DFT results

## WP [P-6m2]
r2SCAN results
density: 12.34 g/cm³
decomposition energy ΔEd (compound minus competing phases): -94 meV per atom
atomization energy per atom: 6.10 eV per atom
total DOS at the Fermi energy: 0.36 per eV per atom
lab value: WP (MnP type, Pnma): density 12.06 g/cm³ (direct density measurement)

## Fr2GeH6 [P6_3mc]
r2SCAN results
density: 4.25 g/cm³
decomposition energy ΔEd (compound minus competing phases): 26 meV per atom

## ScNi4Pb [F-43m]
r2SCAN results
density: 9.80 g/cm³
decomposition energy ΔEd (compound minus competing phases): 35 meV per atom
atomization energy per atom: 4.48 eV per atom
total DOS at the Fermi energy: 0.78 per eV per atom

## β-NaFeO2-type lithium gallium diselenide
r2SCAN+rVV10 results
density: 4.22 g/cm³
decomposition energy ΔEd (compound minus competing phases): -73 meV per atom
atomization energy per atom: 3.55 eV per atom
lab value: density 4.24 g/cm³ (single crystal, calculated from X-ray cell)

## MnCu3Ge2 [P-3m1]
r2SCAN+rVV10 results
density: 8.10 g/cm³
atomization energy per atom: 3.98 eV per atom
total DOS at the Fermi energy: 0.279 per eV per atom

## LiBaAlAs2 [I-4m2]
r2SCAN results
density: 4.63 g/cm³
decomposition energy ΔEd (compound minus competing phases): -40 meV per atom
atomization energy per atom: 3.65 eV per atom

## SbAsF8 [P1]
r2SCAN+D4 results
density: 3.62 g/cm³
decomposition energy ΔEd (compound minus competing phases): 16 meV per atom

## CaHfF6 [Cmcm]
r2SCAN results
density: 3.25 g/cm³
atomization energy per atom: 5.81 eV per atom

## Hf4NiCu [I422]
r2SCAN results
density: 12.85 g/cm³
decomposition energy ΔEd (compound minus competing phases): 46 meV per atom
atomization energy per atom: 5.86 eV per atom
total DOS at the Fermi energy: 0.91 per eV per atom

## Eu2Os2I [P63/mmc]
r2SCAN+rVV10 results
density: 9.81 g/cm³
decomposition energy ΔEd (compound minus competing phases): -34 meV per atom
atomization energy per atom: 5.30 eV per atom
total DOS at the Fermi energy: 0.56 per eV per atom

## Ca7UGe8 [Cmm2]
r2SCAN results
density: 4.65 g/cm³
decomposition energy ΔEd (compound minus competing phases): 22 meV per atom
atomization energy per atom: 3.88 eV per atom
total DOS at the Fermi energy: 0.32 per eV per atom

## K2NaBiO4 [P2/c]
PBE results
density: 4.78 g/cm³
decomposition energy ΔEd (compound minus competing phases): 11 meV per atom
atomization energy per atom: 3.54 eV per atom